Simulation summary

| Formula | Symmetry | Functional | Result |
|---|---|---|---|
| Ba4HfTi3O12 | I4mm | r²SCAN | volume of the conventional unit cell 532.0 Å³; number of formula units Z 2 |
| B2 ZrRu | Pm-3m | LDA | volume of the conventional unit cell 32.87 Å³; number of formula units Z 1 |
| Hg8S6TeSe | Pm | SOGGA | volume of the conventional unit cell 425.5 Å³; number of formula units Z 1; volume per atom 26.59 Å³ |
| VNi2Si2 | P4/mbm | SOGGA11 | volume of the conventional unit cell 124.9 Å³; number of atoms in the cell 10 |
| CsGeTaS5 | P-1 | HSE06 | volume of the conventional unit cell 463.0 Å³; number of atoms in the cell 16 |
| Co2PdSi6 | Immm | LDA | volume of the conventional unit cell (18 atoms) 239.2 Å³ |
| Sc2ZnSi | P4/mmm | PBEsol | volume of the conventional unit cell 70.25 Å³; number of atoms in the cell 4; volume per atom 17.56 Å³ |
| HfSnH4 | R-3m | PET-MAD-S 1.6 (machine-learned potential) | volume of the conventional unit cell (hexagonal axes, 18 atoms) 198.5 Å³ |